{"formula": "Au2 F8 Pd1", "sg": "P21/c, #14", "xc": "r2SCAN", "second-order elastic constant C46 [GPa]": -2.5}
{"formula": "Ca1 Cr1 Nb1 O6 Sr1", "sg": "Pc, #7", "xc": "r2SCAN+U and HSE06", "second-order elastic constant C44 [GPa]": 102, "second-order elastic constant C55 [GPa]": 97.0, "second-order elastic constant C66 [GPa]": 106, "second-order elastic constant C15 [GPa]": -1.5, "second-order elastic constant C25 [GPa]": -2.3, "second-order elastic constant C35 [GPa]": 5.3}
{"formula": "Mn1 Ni1 Pd2", "sg": "P4/mmm, #123", "xc": "r2SCAN", "second-order elastic constant C11 [GPa]": 228, "second-order elastic constant C12 [GPa]": 126, "second-order elastic constant C13 [GPa]": 143, "second-order elastic constant C33 [GPa]": 221, "second-order elastic constant C44 [GPa]": 106, "second-order elastic constant C66 [GPa]": 99.2}
{"formula": "C8H4N2", "sg": "P21/c, #14", "xc": "r2SCAN+rVV10", "second-order elastic constant C44 [GPa]": 3.3, "second-order elastic constant C55 [GPa]": 4.7, "second-order elastic constant C66 [GPa]": 9.3, "second-order elastic constant C15 [GPa]": 0.3, "second-order elastic constant C25 [GPa]": -0.2, "second-order elastic constant C35 [GPa]": -2.2}
{"formula": "Au3 Mg1 Zn4", "sg": "Immm, #71", "xc": "r2SCAN", "second-order elastic constant C44 [GPa]": 13.8, "second-order elastic constant C55 [GPa]": 49.5, "second-order elastic constant C66 [GPa]": 53.1}
{"formula": "Ag4 Ba2 Ga3 Ge1", "sg": "P-4m2, #115", "xc": "r2SCAN", "second-order elastic constant C11 [GPa]": 90.9, "second-order elastic constant C13 [GPa]": 50.8, "second-order elastic constant C33 [GPa]": 64.3, "second-order elastic constant C66 [GPa]": 9.1}
{"formula": "Au4 Ba3 Zn2", "sg": "C2/m, #12", "xc": "r2SCAN", "second-order elastic constant C11 [GPa]": 57.9, "second-order elastic constant C12 [GPa]": 41.5, "second-order elastic constant C13 [GPa]": 33.3, "second-order elastic constant C22 [GPa]": 75.2, "second-order elastic constant C23 [GPa]": 41.5, "second-order elastic constant C33 [GPa]": 62.6}
{"formula": "Sc3IrIn3Si2", "sg": "P-62m", "xc": "r2SCAN", "second-order elastic constant C11 [GPa]": 179, "second-order elastic constant C12 [GPa]": 65.9, "second-order elastic constant C13 [GPa]": 69.0, "second-order elastic constant C33 [GPa]": 169, "second-order elastic constant C44 [GPa]": 73.8}
{"formula": "Cr1 Rh9 W2", "sg": "P4/mmm, #123", "xc": "r2SCAN", "second-order elastic constant C11 [GPa]": 439, "second-order elastic constant C12 [GPa]": 189, "second-order elastic constant C13 [GPa]": 191, "second-order elastic constant C33 [GPa]": 431, "second-order elastic constant C44 [GPa]": 192, "second-order elastic constant C66 [GPa]": 206}
{"formula": "Ge1 Ir1 Se4", "sg": "C2/m, #12", "xc": "r2SCAN+rVV10", "second-order elastic constant C11 [GPa]": 50.0, "second-order elastic constant C12 [GPa]": 24.5, "second-order elastic constant C13 [GPa]": 23.3, "second-order elastic constant C22 [GPa]": 109, "second-order elastic constant C23 [GPa]": 56.3, "second-order elastic constant C33 [GPa]": 145}
{"formula": "S10 Ti5 V1", "sg": "P-1, #2", "xc": "r2SCAN", "second-order elastic constant C11 [GPa]": 156, "second-order elastic constant C12 [GPa]": 25.3, "second-order elastic constant C13 [GPa]": 29.2, "second-order elastic constant C22 [GPa]": 93.1, "second-order elastic constant C23 [GPa]": 29.1, "second-order elastic constant C33 [GPa]": 121}
{"formula": "Y4As3P", "sg": "Cmmm", "xc": "r2SCAN", "second-order elastic constant C44 [GPa]": 46.9, "second-order elastic constant C55 [GPa]": 82.7, "second-order elastic constant C66 [GPa]": 46.8}
{"formula": "β-FeSO4", "xc": "r2SCAN+U", "second-order elastic constant C44 [GPa]": 42.3, "second-order elastic constant C55 [GPa]": 40.8, "second-order elastic constant C66 [GPa]": 49.3}
{"formula": "Al2 Rh3 Ta1", "sg": "P4/mmm, #123", "xc": "r2SCAN", "second-order elastic constant C11 [GPa]": 416, "second-order elastic constant C12 [GPa]": 125, "second-order elastic constant C13 [GPa]": 156, "second-order elastic constant C33 [GPa]": 382, "second-order elastic constant C44 [GPa]": 134, "second-order elastic constant C66 [GPa]": 99.6}
{"formula": "B2 Pd1 Pt2", "sg": "Cc, #9", "xc": "r2SCAN", "second-order elastic constant C46 [GPa]": -19.6}
{"formula": "C3 Ca3 S1", "sg": "Cm, #8", "xc": "r2SCAN", "second-order elastic constant C44 [GPa]": 21.4, "second-order elastic constant C55 [GPa]": 37.8, "second-order elastic constant C66 [GPa]": 42.7, "second-order elastic constant C15 [GPa]": 5.7, "second-order elastic constant C25 [GPa]": 2.6, "second-order elastic constant C35 [GPa]": -4.0}